Simulation summary

* hR24-WB3 (#166): DFT-r2SCAN field gradient Vzz (W) 7.04 ×10²¹ V/m², field gradient's asymmetry (W) 0.00, field gradient Vzz (B) 0.64 ×10²¹ V/m², field gradient's asymmetry (B) 0.28, quadrupole coupling size (B) 0.630 MHz, highest NQR line (B) 0.319 MHz